Computed values

## CrPa4O10 (P-1)
r²SCAN results
product of resistivity and electron mean free path along the least favourable axis: 97.7 ×10⁻¹⁶ Ω m²
current spin polarization: -100 %

## triclinic Ag₂CuMgCl₆ (silver copper magnesium chloride) (P1, triclinic)
r²SCAN results
m_e*: 20.00 m_e

## tetragonal Ni-Rh-Pt compound NiRh₂Pt (I4̄m2, tetragonal)
r²SCAN results
unscreened free-electron (Drude) plasma energy: 5.48 eV
unscreened plasma energy (minimum over polarisation directions): 4.49 eV
plasmonic figure of merit −ε′/ε″ at 633 nm: 0.91
solar absorptivity of the opaque material: 22 %
VLT (10 nm film): 12 %
hyperbolic bandwidth: 0.00 eV

## titanite-type AlCaFO₄Si, fluorine monovacancy, in the growth environment that most promotes this defect
r²SCAN with HSE06 band edges results
formation energy with the Fermi level at midgap: 1.29 eV

## tetragonal LaPdZnSi₂ (lanthanum palladium zinc silicide) (I4̄m2, tetragonal)
r²SCAN results
magnitude of e²qQ/h at the Pd site: 69.4 MHz
highest Pd NQR frequency: 20.8 MHz
V_zz(Zn): -2.27 ×10²¹ V/m²
(V_xx − V_yy)/V_zz at the Zn site: 0.00
magnitude of e²qQ/h at the Zn site: 6.69 MHz
highest Zn NQR frequency: 2.01 MHz

## trigonal CaMg₅Sb₄ (calcium magnesium antimonide) (P3̄m1, trigonal)
PBEsol results
atomic volume: 27 Å³ per atom

## CaSc3Rh4 (R-3m)
r²SCAN results
wavelength of the dip in reflectivity: 420 nm
reflectance at the dip: 27 %

## glassy Zn₀.₅₆Ge₀.₂₈W₀.₁₁Al₀.₀₅Ox
r²SCAN results
remark: a learned potential made the glass
DC dielectric constant: 12.1